NaLi$_{2}$Sb (Fm$\bar{3}$m); HSE; net magnetic moment 0.00 μB/atom
Sr$_{2}$BN$_{2}$F (Pnma); r²SCAN; net magnetic moment 0.00 μB/atom
Li$_{3}$Pb$_{2}$ (I4/mmm); r²SCAN; net magnetic moment 0.00 μB/atom
BaHgZn (Pnma); r²SCAN; net magnetic moment 0.00 μB/atom
Eu$_{2}$BiAs (P6$_{3}$/mmc); r²SCAN; net magnetic moment 0.00 μB/atom
RuMo$_{2}$Se$_{4}$ (P$\bar{1}$); r²SCAN; net magnetic moment 0.00 μB/atom
BOF (Pmn21); HSE06+D3; net magnetic moment 0.00 μB/atom
Ca6SnN2Se (P4/mmm); HSE; net magnetic moment 0.00 μB/atom
MgAl3TiN5 (P3m1); HSE; net magnetic moment 0.00 μB/atom
stannite copper manganese tin selenide (I$\bar{4}$2m); r²SCAN; net magnetic moment 0.00 μB/atom
TlSe (P63/mmc); r²SCAN+rVV10; net magnetic moment 0.00 μB/atom
LiCa2Ge2 (P4/mbm); r²SCAN; net magnetic moment 0.00 μB/atom
BaRhH$_{2}$ (Cmcm); r²SCAN+rVV10; net magnetic moment 0.00 μB/atom
Cr$_{3}$VO$_{8}$ (Immm); r²SCAN; net magnetic moment 0.58 μB/atom
LiRh$_{2}$Si$_{2}$ (P4/mbm); r²SCAN; net magnetic moment 0.00 μB/atom
BaPdTi$_{2}$O$_{6}$ (Cmmm); r²SCAN+rVV10; net magnetic moment 0.00 μB/atom
BiRuSe (P2$_{1}$/c); r²SCAN+rVV10; net magnetic moment 0.00 μB/atom
RbV(AsO$_{4}$)$_{2}$ (C2/m); r²SCAN; net magnetic moment 0.00 μB/atom
Ag$_{5}$HgSbO$_{6}$ (P$\bar{3}$1c); r²SCAN+rVV10; net magnetic moment 0.00 μB/atom
Na13Zn4As3 (P-6m2); GGA-PBE; net magnetic moment 0.00 μB/atom
RhSbS$_{4}$ (I4$_{1}$md); r²SCAN; net magnetic moment 0.00 μB/atom
TlY$_{2}$CoO$_{5}$ (Immm); r²SCAN; net magnetic moment 0.00 μB/atom
Ca$_{2}$BeWN$_{4}$ (I$\bar{4}$); GGA-PBE; net magnetic moment 0.00 μB/atom
Mn2CuGe (P4/nmm); r²SCAN+rVV10; net magnetic moment 0.29 μB/atom